DFT results

crystal, space group, theory, result
LaBa2AsO6, C2/m, GGA-PBEsol, lowest ω_opt(Γ) (< 0 if imaginary) 31.56 cm⁻¹; mean high-frequency relative permittivity 4.588; long-wavelength index of refraction (isotropic average) 2.142
Ga3Au9La, C2/m, r²SCAN, Ga 4s orbital occupancy per atom 1.2; DOS-weighted average of E − E_F over occupied Ga 4s states -7.36 eV; Ga 4p orbital occupancy per atom 2.5; DOS-weighted average of E − E_F over occupied Ga 4p states -4.36 eV
ε-FeSi, P213, B3LYP, volume 12 Å³/atom
PtRhW2, P4/mmm, r²SCAN, N(E_F) including spin-orbit coupling 0.60 per eV per atom; cohesion energy calculated with SO coupling 6.59 eV atom⁻¹